Crystal, Space group, Case, Theory, Remark, Result
Nb14IrGa, Cmmm, -, r2SCAN, -, energy width ΔE of the hyperbolic window 0.00 eV; mean interband ε″ (800–2500 nm) 65
wurtzite-derived Mg2SbN3, Cmc21, "O on N's site, site 8b at 0.16 0.17 0.39", r2SCAN with HSE06 band edges, further charges may be stable, number of unpaired electrons (q = +1) 0.00; number of unpaired electrons (q = 0) 1
HfZn2/F-terminated diamond(001), -, -, r2SCAN with HSE06 band edges, this method failed its lab check, n-type SBH 0.67 eV; p-type SBH 4.62 eV
Tl2SnBr6, "Fm-3m, #225", -, PBEsol, -, computed Eg (direct) 0.876 eV